Within PBE+D3(BJ), ordered SnS0.5SeTe0.5 in P3m1 is found to have a unit cell volume of 155.1 Å³ and a number of atoms in the cell of 6.
Within HSE06 hybrid DFT, CaF2 in Fm-3m is found to have a volume of the conventional unit cell of 163.5 Å³ and a number of formula units Z of 4.
Ge in Cmmm was studied in r2SCAN+rVV10, where its volume of the conventional unit cell equals 1188 Å³, its number of atoms in the cell equals 52 and its volume per atom equals 22.85 Å³.
WB2 (tungsten diboride) in R-3m was studied in r2SCAN meta-GGA, where its unit-cell volume (hexagonal axes, 18 atoms) equals 164.7 Å³.